Within r2SCAN, Li9NS3 (Pm-3m) is found to have a total spin moment per formula unit of 0.00 μB.
Within r2SCAN, LiCaAu (No. 216) is found to have a total spin moment per formula unit of 0.00 μB.
Ca2TiF6 (Immm) was studied in r²SCAN+U (remark: the magnetic order is undecided), where its total spin moment per formula unit equals 2.00 μB.
HfMoW2O10 (No. 8) was studied in PBEsol (remark: another spin order may be lower), where its total spin moment per formula unit equals 1.22 μB.
Within r2SCAN, Na2LiP (No. 194) is found to have a total spin moment per formula unit of 0.00 μB.
ZnSbSe2S (No. 164) was studied in r²SCAN+rVV10, where its total spin moment per formula unit equals 0.00 μB.
Within r²SCAN+rVV10, FeRu4Si3 (No. 141) is found to have a total spin moment per formula unit of 4.17 μB.
Within r2SCAN, FeCo4Al5 (No. 123) is found to have a total spin moment per formula unit of 0.27 μB.
Within PBE+U, Mg2MnVF10 (No. 14) is found to have a total spin moment per formula unit of 0.00 μB.
Within r²SCAN+rVV10, LaBi2SbS6 (No. 11) is found to have a total spin moment per formula unit of 0.00 μB.
ZrCuSiAs (P4/nmm) was studied in r2SCAN, where its total spin moment per formula unit equals 0.00 μB.
Within r2SCAN, Y3Co (No. 62) is found to have a total spin moment per formula unit of 0.00 μB.